{"formula": "TaMn2Ni9", "sg": "P4/mmm", "xc": "DFT-r2SCAN", "field gradient Vzz (Mn) [×10²¹ V/m²]": 0.11, "field gradient's asymmetry (Mn)": 0.00, "quadrupole coupling size (Mn) [MHz]": 0.910, "highest NQR line (Mn) [MHz]": 0.273}
{"formula": "Pb2YSbO6", "sg": "R3, no. 146", "xc": "DFT-r2SCAN", "net magnetic moment [μB per atom]": 0.0}
{"formula": "MgTiAuAg", "sg": "F-43m, no. 216", "xc": "DFT-PBEsol", "lowest optical phonon at the zone centre (negative if imaginary) [cm⁻¹]": 85.78}
{"formula": "chalcopyrite In0.5Ga0.5As", "xc": "PET-OMAD-S (machine-learned potential)", "volume [Å³ per atom]": 25}
{"formula": "HfRh6Ga", "sg": "P4/mmm, no. 123", "xc": "r2SCAN-L", "theoretical band gap [eV]": 0.0}
{"formula": "Ga2BiAs", "sg": "R3m, no. 160", "xc": "r2SCAN+rVV10", "mean Bader basin volume (Ga) [Å³]": 19.7, "mean Bader basin volume (Bi) [Å³]": 36.8, "mean Bader basin volume (As) [Å³]": 31.2}
{"formula": "MgHfNi2Bi2", "sg": "I-42d", "case": "at 300 K", "xc": "DFT-r2SCAN", "median free path (heat carriers) [nm]": 69, "median speed (heat carriers) [km/s]": 2.1, "median lifetime (heat carriers) [ps]": 26}
{"formula": "ScRu2Ga", "sg": "Fm-3m, no. 225", "xc": "DFT-r2SCAN", "states at the Fermi level [per eV per atom]": 1.13}
{"formula": "K3Li2IO6", "sg": "C2/m", "xc": "r2SCAN shifted to the HSE06 gap", "refractive index at long wavelengths": 1.63, "electronic permittivity": 2.66, "refractive index at 589 nm": 1.65, "birefringence at long wavelengths": 0.019, "birefringence at 589 nm": 0.021, "Abbe number": 44}
{"formula": "AgCuO2", "sg": "C2/m, no. 12", "xc": "DFT-r2SCAN", "states at the Fermi level [per eV per atom]": 0.15}
{"formula": "m-hafnium(IV) oxide", "case": "defect pair of Al on the Hf site and S on the O site", "xc": "DFT-HSE06", "remark": "a level of Al_Hf–S_O may be missing", "binding energy (positive if they attract) (Fermi level at mid-gap) [eV]": 1.47, "binding energy (positive if they attract) (Fermi level at the conduction band's bottom) [eV]": 1.35, "binding energy (positive if they attract) (between neutral defects) [eV]": 2.38}
{"formula": "Mg6Bi2PN", "sg": "Fm-3m", "xc": "DFT-r2SCAN", "bulk over shear modulus": 1.57, "longitudinal sound speed [km/s]": 4.88, "transverse sound speed [km/s]": 2.87, "mean sound speed [km/s]": 3.18, "Debye temperature [K]": 349, "minimum lattice thermal conductivity [W/(m K)]": 0.80}
{"formula": "Ba8Sr2Au", "sg": "C2/m, no. 12", "xc": "DFT-r2SCAN", "density [g/cm³]": 3.67}
{"formula": "PbCl2-type barium chlorobromide", "sg": "Pnma, no. 62", "xc": "AFQMC on cohesion (against r2SCAN+rVV10)", "correction by AFQMC to the cohesive energy [eV per atom]": -0.14}
{"formula": "La2Ti2O5Se2", "sg": "C2/m", "case": "electrons", "xc": "r2SCAN with spin–orbit coupling", "remark": "The undoped crystal's own electrons and holes change the coefficient by 10 μV/K or more up to 10¹⁹ per cm³ at 900 K, and the second set's often at heavier doping and lower temperature too. Those values hang on the gap, and on giving electrons and holes the same relaxation time. r2SCAN usually makes a gap too narrow. HSE06 gives these bands a gap of 1.50 eV", "highest power factor over relaxation time (300 K) [×10¹⁰ W/(m K² s)]": 5.2, "highest power factor over relaxation time (900 K) [×10¹⁰ W/(m K² s)]": 24}
{"formula": "Hf3Si", "sg": "I-4", "xc": "DFT-r2SCAN", "lattice constant a [Å]": 10.86, "lattice constant c [Å]": 5.380, "density [g/cm³]": 11.79, "mean distance to the nearest neighbour [Å]": 2.727, "shortest distance between two atoms [Å]": 2.712}